Formula & Space group & System & Theory & Remark & Result \\
\hline
RuSc/amorphous HfSiO4 stack & - & - & r²SCAN with HSE06 band edges & a learned potential made the glass; doubtful & hole injection barrier 4.828 eV \\
β-CdP2 & P43212 & holes & r²SCAN + spin-orbit coupling & - & thermoelectric power at 300 K and a carrier density of 1e+18 cm⁻³ 610 μV K⁻¹; thermoelectric power at 300 K and a carrier density of 1e+19 cm⁻³ 413 μV K⁻¹; thermoelectric power at 300 K and a carrier density of 1e+20 cm⁻³ 227 μV K⁻¹; thermoelectric power at 300 K and a carrier density of 1e+21 cm⁻³ 76 μV K⁻¹ \\
BiSc3B4O12 (11-1) & C2/c, #15 & - & r2SCAN meta-GGA & - & surface energy γ 0.8 J/m² \\
NbSc4C4 & C2/m, #12 & - & r2SCAN meta-GGA & - & mean atomic volume 14 A^3/atom \\
Hg2NaO2I & P6222, #180 & - & HSE06 hybrid DFT & - & high-frequency dielectric constant ε∞ 4.56; refr. index 2.14; Δn 0.201; normal-incidence reflectance below the band gap 0.131; electronic polarizability 16.9 Å³ per formula unit \\
La3BeAlS7 & P63 & - & r2SCAN meta-GGA & without LO-TO splitting & top zone-centre optical mode 528 cm^-1 \\
Sc2Mg5O8 & I4/mmm, #139 & temperature: 300 & r2SCAN meta-GGA & - & largest principal value of the r2SCAN BTE lattice thermal conductivity tensor at 300 K 10.84 W m⁻¹ K⁻¹; mean κ_lat at 300 K with no phonon–isotope scattering (r2SCAN phonon BTE) 10.71 W m⁻¹ K⁻¹; 4ph scattering rate Γ_4ph normalised by the total rate for heat-carrying modes at 300 K (BTE with r2SCAN force constants) 7.0 %; phonon mean-free-path at a normalised accumulated thermal conductivity of 0.5 at 300 K (Peierls–Boltzmann equation, r²SCAN) 43.4 nm; lattice thermal conductivity along the a axis at 300 K from the Boltzmann transport equation with r2SCAN 10.84 W m⁻¹ K⁻¹; BTE-calculated b-direction phonon thermal conductivity κph at 300 K in r2SCAN 10.84 W m⁻¹ K⁻¹ \\
Co2Rh & P63/mmc & - & r2SCAN meta-GGA & - & ΔHf 0.0 eV per atom \\
AgAsS & Pnma & - & r2SCAN meta-GGA & - & sulfur electric field gradient (Vzz) 16.4 ×10²¹ V/m²; asymmetry parameter of the electric field gradient at S 0.24; magnitude of the S quadrupole coupling constant 27.4 MHz; highest S NQR frequency 13.9 MHz \\
lead disulfide & I4/mcm, #140 & - & r2SCAN meta-GGA & - & C11 82.4 GPa; C12 59.7 GPa; C13 37.5 GPa; C33 86.3 GPa; C44 26.1 GPa; C66 43.0 GPa \\
Rb3SbO4 & I-42m & - & r²SCAN+rVV10 & - & electron density-of-states effective mass 0.48 m_e; effective DOS Nc (T = 300 K) 8.3e+18 cm⁻³; energy separation to the next conduction band 3.27 eV; effective hole mass 5.8 m_e; valence band DOS mass 5.7 m_e; VB effective density of states at 300 K 3.4e+20 cm⁻³ \\
P63/mmc WSe2(0001) on R-3 CrI3(0001) & - & - & r²SCAN+rVV10 & - & separation work 0.25 J/m²; closest atomic contact across the interface 3.80 angstrom; interface dipole barrier -0.01 eV \\
δ-Y2S3 & P21/m & - & r2SCAN meta-GGA & - & C46 0.0 GPa \\
ordered Ba0.5Sr0.5Mg2 & Imm2, #44 & - & DFT (PBEsol) & - & lowest zone-center optical phonon frequency (negative if imaginary) 68.47 cm^-1; electron-phonon mass enhancement parameter λ 0.358; mean free path of electrons at 300 K 5.641 nm \\
YCu4Al & Cmmm & - & r2SCAN meta-GGA & - & closest Cu–Al contact distance 2.51 angstrom; closest Y–Cu contact distance 2.88 angstrom \\
In9Zn4Sc11 & Cmmm, #65 & - & r2SCAN meta-GGA & - & number of 3d electrons per scandium atom in filled states 2.0; occupied Sc 3d band center relative to the Fermi level -1.57 eV; number of 3d electrons per zinc atom in filled states 9.9; occupied Zn 3d band center relative to the Fermi level -7.55 eV; number of 5s electrons per indium atom in filled states 1.2; occupied In 5s band center relative to the Fermi level -6.07 eV \\
PrHo3S6 & P21/m & self-trapped electron & r2SCAN meta-GGA & no self-trapped carrier was found & polaron self-trapping energy 0.00 eV \\
FeCo3Ga4 & P4/mmm & - & MACE-MPA-0 (machine-learned potential) & - & Hill-averaged shear modulus GH 71.88 GPa; VRH Young's modulus 187.3 GPa; elastic stiffness constant C11 229.6 GPa; elastic stiffness constant C12 133.7 GPa; elastic stiffness constant C13 129.9 GPa; elastic stiffness constant C33 188.2 GPa \\
La2Ni3PtP4 & P-4m2 & - & r2SCAN meta-GGA & - & lanthanum electric field gradient (Vzz) -2.24 ×10²¹ V/m²; asymmetry parameter of the electric field gradient at La 0.58; magnitude of the La quadrupole coupling constant 11.2 MHz; highest La NQR frequency 2.31 MHz \\
amorphous As45Si20Te35 & - & - & r2SCAN meta-GGA & a learned potential made the glass & static dielectric constant 15.3 \\
magnesium telluride & R-3m, #166 & +2% uniaxial strain along [11-20] & PET-OMat-S+D3(BJ) (machine-learned potential) & - & lowest zone-center optical phonon frequency (negative if imaginary) 60.41 cm^-1 \\
Ba7ZrB6O18 & R-3, #148 & K_{Ba} center, site 18f at 0.04 0.47 0.31 & r²SCAN with HSE06 band edges & further charges may be stable & number of singly occupied orbitals in the 0 charge state 1; number of singly occupied orbitals in the -1 charge state 0.00 \\
ZnPtPd & Cm, #8 & - & r2SCAN meta-GGA & - & DOS at the Fermi level 0.40 per eV per atom \\
Cm ScAl3N4(010) [wurtzite (11-20)] on P21/m HfSe3(10-1) & - & - & r²SCAN+rVV10 with HSE06 band edges & - & barrier height for holes going from ScAl3N4 to HfSe3 -1.93 eV; barrier height for electrons going from HfSe3 to ScAl3N4 2.28 eV \\
Rh6MoTa & P4/mmm, #123 & - & r2SCAN meta-GGA & - & interband contribution to ε2 at 0.5 eV 23; interband contribution to ε2 at 0.75 eV 43; interband contribution to ε2 at 1 eV 66; interband contribution to ε2 at 1.25 eV 61; interband contribution to ε2 at 1.5 eV 57; interband contribution to ε2 at 2 eV 49 \\
In3CuRh2Mg3 & P-62m, #189 & - & r2SCAN meta-GGA & - & plasma frequency ωp 4.97 eV; r.m.s. Fermi speed 6.50 ×10⁵ m/s; ρλ 13.8 ×10⁻¹⁶ Ω m²; lowest Drude plasma frequency 4.67 eV; Drude plasma energy (maximum over directions) 5.12 eV; product of resistivity and electron mean free path along the most favourable axis 13.7 ×10⁻¹⁶ Ω m² \\
CoBi2O6 & P321, #150 & - & r²SCAN+U & - & average QTAIM atomic volume of Bi 14.2 Å³; average QTAIM atomic volume of Co 7.0 Å³; average QTAIM atomic volume of O 12.5 Å³ \\
SrCs2Br3Cl & Immm, #71 & - & r²SCAN+rVV10 & - & cesium electric field gradient (Vzz) -2.80 ×10²¹ V/m²; asymmetry parameter of the electric field gradient at Cs 0.16; magnitude of the Cs quadrupole coupling constant 0.232 MHz; highest Cs NQR frequency 0.050 MHz; strontium electric field gradient (Vzz) -1.75 ×10²¹ V/m²; asymmetry parameter of the electric field gradient at Sr 0.45 \\
Al15CoCu8O32 & C2/m, #12 & - & r²SCAN+U & - & maximum local magnetic moment 0.74 μ_B; saturation magnetization 0.00 T; energetic preference for ferromagnetism over the lowest-lying alternative ordering -5 meV per magnetic atom \\
dimagnesium iron hexahydride & Fm-3m, #225 & at 5 GPa & DFT (PBEsol) & doubtful & hole effective mass (harmonic mean over directions) 6.993 m_e \\
ordered Hf0.5Zr0.5O2 (102) & P-4m2, #115 & terminated by half a plane of O over half a plane of O and Zr, from the bulk band edges & HSE06 hybrid DFT & - & CBM depth below vacuum 3.0 eV \\
zircon thorium orthogermanate & - & at 600 K & r2SCAN meta-GGA & - & percentage ratio of third-order to harmonic forces under classical thermal sampling 20; four-phonon percentage of the total scattering rate of heat-carrying phonons 8; coherence contribution to lattice thermal conductivity in percent 8 \\